Calculated properties

Q: What does DFT-LDA give for C6 Ge1 Sn5 [#157]?
A: The conventional cell volume (12 atoms) is 177.0 Å³ and the volume per atom is 14.75 Å³.

Q: What does Stillinger-Weber (force field) give for S1 Se1 Zn2 [#156]?
A: The conventional cell volume (12 atoms) is 257.1 Å³.

Q: What does PBEsol+U give for Cd1 Cu1 F4 [#140]?
A: The conventional cell volume is 291.5 Å³ and the number of formula units Z is 4.

Q: What does DFT (r2SCAN) give for Hf3RhCu2Al3 [P-62m]?
A: The conventional cell volume is 147.2 Å³ and the number of formula units Z is 1.

Task: estimate the DFT-LDA result for Hf1 O6 Sr2 Ti1 [#123].
Answer: conventional cell volume 124.5 Å³ and number of formula units Z 1

Q: What does vdW-DF-cx give for HoRh2 [Fd-3m]?
A: The conventional cell volume (Z = 8) is 409.0 Å³.

Task: estimate the r2SCAN+D4 result for Ca1 Cd1 [#62].
Answer: conventional cell volume 235.4 Å³ and number of atoms in the cell 8

Q: What does PBE+D3(BJ) give for Ba1 Cl1 F2 I1 Pb1 [#6]?
A: The conventional cell volume is 305.3 Å³ and the number of formula units Z is 2.

Task: estimate the DFT (r2SCAN) result for ZrHfNi2Ge4 [P4mm].
Answer: conventional cell volume 127.8 Å³ and number of formula units Z 1

Q: What does PET-MAD-S 1.6 (machine-learned potential) give for Cd1 Mg2 Se4 Zn1 [#25]?
A: The conventional cell volume is 207.4 Å³ and the number of atoms in the cell is 8.

Task: estimate the DFT (PBEsol) result for NiZnO2 [Cm].
Answer: conventional cell volume 89.99 Å³ and number of formula units Z 2

Task: estimate the DFT (r2SCAN) result for La2CeIr9 [R3m].
Answer: conventional cell volume (hexagonal axes) 659.5 Å³ and number of atoms in the cell 36

Task: estimate the DFT (r2SCAN) result for Cu1 Gd2 O4 [#139].
Answer: conventional cell volume (14 atoms) 178.8 Å³

Q: What does DFT (r2SCAN) give for Ruddlesden-Popper Ca₄Ti₃O₁₀?
A: The conventional cell volume (68 atoms) is 794.2 Å³ and the volume per atom is 11.68 Å³.

Task: estimate the r2SCAN+rVV10 result for Au3 Ba2 Zn1 [#44].
Answer: conventional cell volume (Z = 2) 329.6 Å³

Task: estimate the DFT (PBEsol) result for C1 Si1 [#136].
Answer: conventional cell volume (Z = 4) 86.27 Å³ and volume per atom 10.78 Å³

Task: estimate the DFT (r2SCAN) result for AlBO3 [P6322].
Answer: conventional cell volume (Z = 2) 80.70 Å³ and volume per atom 8.070 Å³

Task: estimate the MEAM (force field) result for Ni3 Pd1 [#65].
Answer: conventional cell volume 97.20 Å³ and number of formula units Z 2

Task: estimate the r2SCAN+rVV10 result for In4 S1 Se5 [#12].
Answer: conventional cell volume 1001 Å³ and number of formula units Z 4

Q: What does DFT (r2SCAN) give for Eu2Hf2O7 [P-4m2]?
A: The conventional cell volume (11 atoms) is 150.4 Å³ and the volume per atom is 13.67 Å³.

Task: estimate the DFT (r2SCAN) result for Hg4 S3 Se1 [#6].
Answer: conventional cell volume (8 atoms) 215.2 Å³ and volume per atom 26.90 Å³

Task: estimate the DFT-LDA result for Ag2 Al1 Ba1 [#166].
Answer: conventional cell volume (hexagonal axes) 300.4 Å³ and number of formula units Z 3

Q: What does GFN1-xTB (tight binding) give for In5PAs3Sb [R3m]?
A: The conventional cell volume (hexagonal axes, 30 atoms) is 867.6 Å³.

Q: What does r2SCAN+rVV10 give for Ca1 In2 Ni1 [#63]?
A: The conventional cell volume is 335.5 Å³ and the number of atoms in the cell is 16.